Simulation summary

| Formula | Space group | Case | Method | Remark | Result |
|---|---|---|---|---|---|
| monoclinic HfO2 | P21/c | N on O's site next to Sn on Hf's site | HSE06 | - | pair binding energy (Fermi level in the middle of the gap, energy cost of separating the pair) 0.33 eV; pair binding energy (neutral defects, energy cost of separating the pair) 0.42 eV |
| monoclinic ZrO₂ | P2₁/c, no. 14 | Al_Zr-N_O complex | HSE06 | Al_Zr–N_O(+4) has rearranged away from the named sites | pair binding energy (Al_Zr⁰ + N_O⁴⁺ → (Al_Zr–N_O)⁴⁺, energy cost of separating the pair) 3.09 eV |
| 3C-SiC | F4̄3m, no. 216 | N_C-Hᵢ complex | HSE06 | - | pair binding energy (Fermi level at the valence band maximum, energy cost of separating the pair) -0.43 eV; pair binding energy (Fermi level in the middle of the gap, energy cost of separating the pair) -0.43 eV; pair binding energy (Fermi level at the conduction band minimum, energy cost of separating the pair) 0.66 eV; pair binding energy (neutral defects, energy cost of separating the pair) 1.63 eV |
| theta-Al₂O₃ | - | Ga_Al-Ga_Al complex | PBE0 | - | pair binding energy (Ga_Al⁰ + Ga_Al⁰ → (Ga_Al–Ga_Al)⁰, energy cost of separating the pair) 0.00 eV |